Computed values

| Formula | Space group | Method | Remark | Result |
|---|---|---|---|---|
| CuCo3 | R-3m | AM05 | other calculations of this phase find no net moment | net moment 5.01 μB/formula unit |
| CaSn$_{4}$Te$_{5}$ | R$\bar{3}$m, rhombohedral | r²SCAN+rVV10 | - | magnetic moment 0.00 μB/formula unit |
| BeHI | Pna21 | r²SCAN+rVV10 | - | net magnetisation per formula unit 0.00 Bohr magnetons |
| SrTa$_{2}$O$_{6}$ (strontium metatantalate) | Pbcn, orthorhombic | r2SCAN meta-GGA | - | total moment μ$_{tot}$ 0.00 μB per formula unit |
| Fe3Co3Pt | I4mm | r2SCAN meta-GGA | doubtful: the cells may differ in a second way, such as a distortion that only some of them made, so their differences needn't come from the stated change; another spin order may be lower | total magnetic moment 14.94 μB per formula unit |
| Th5Pt4Cd | Pmmm | r2SCAN meta-GGA | - | net magnetic moment 0.00 μB per formula unit |
| RuOs$_{9}$ | R3m, rhombohedral | r2SCAN meta-GGA | - | net magnetisation per formula unit 0.00 Bohr magnetons |
| δ-AuSn | P63/mmc | r2SCAN meta-GGA | - | magnetic moment per formula unit 0.00 μB |
| Nb16Co16GaGe15 | I-43m | r2SCAN meta-GGA | - | net magnetic moment 0.00 μB per formula unit |
| Zn$_{2}$FeRu(P$_{2}$O$_{7}$)$_{2}$ | P$\bar{1}$, triclinic | r²SCAN+D4 | - | net magnetic moment 0.00 μB/formula unit |
| FeCo$_{5}$ | Cmmm, orthorhombic | HISS | - | magnetic moment 12.31 μB per formula unit |
| ZnMn$_{2}$GeO$_{6}$ | R3, rhombohedral | r2SCAN meta-GGA | - | total spin moment 2.0 μB/formula unit |
| Ga(NH$_{2}$)F$_{2}$ | Imm2, orthorhombic | r²SCAN+rVV10 | - | net moment per formula unit 0.00 μB |
| MgPtTeO$_{6}$ | P$\bar{3}$1c, trigonal | r2SCAN meta-GGA | - | net moment 0.00 μB/formula unit |
| Be$_{2}$CrO$_{4}$ | Pbam, orthorhombic | r2SCAN meta-GGA | - | net moment per formula unit 0.00 μB |
| wurtzite cadmium(II) oxide | P6$_{3}$mc, hexagonal | r2SCAN meta-GGA | - | total spin moment per formula unit 0.00 μB |
| Cu2MnSiSSe3 | Cm | LMBJ | another spin order may be lower | net magnetic moment 5.00 μB/formula unit |
| Rh$_{2}$VSn | Fm$\bar{3}$m, cubic | r2SCAN meta-GGA | - | total spin moment 3.0 μB/formula unit |
| Mn$_{4}$Rh$_{4}$Ir$_{3}$PtSi$_{4}$ | P$\bar{4}$3m, cubic | HSE06 hybrid DFT | another spin order may be lower | net magnetisation per formula unit 20.83 Bohr magnetons |
| HfMoMn$_{4}$ | F$\bar{4}$3m, cubic | r2SCAN meta-GGA | - | total magnetic moment per formula unit 0.00 μB |
| Er$_{3}$CuAl$_{3}$Ge$_{2}$ | P$\bar{6}$2m, hexagonal | r2SCAN meta-GGA | 4f moments left out | total spin moment 0.00 μB per formula unit |
| TlLu$_{2}$AsSe$_{2}$ | R$\bar{3}$m, rhombohedral | r²SCAN+rVV10 | - | total moment μ$_{tot}$ 0.00 μB per formula unit |
| SrAg$_{2}$CoF$_{8}$ | P1, triclinic | r²SCAN+U | - | magnetic moment 0.00 μB per formula unit |
| full-Heusler Co$_{2}$MnGa | - | r2SCAN meta-GGA | - | magnetic moment 4.31 μB per formula unit |